Computed values

Ag4 Cu1 La5 (P4/mmm)
functional: r²SCAN
resistivity times mean free path along worst axis: 19.9 ×10⁻¹⁶ Ω m²

Ag2SiTe2Se (Cmc21)
functional: r2SCAN+rVV10
elastic constant (C11): 60.5 GPa
elastic constant (C12): 43.0 GPa
elastic constant (C13): 37.0 GPa
elastic constant (C22): 70.0 GPa
elastic constant (C23): 37.4 GPa
elastic constant (C33): 77.0 GPa